Computed values

compound, symmetry, method, ΔEf [eV per atom]
rhombohedral NaSbO3, "R-3c, rhombohedral", r2SCAN meta-GGA, -1.73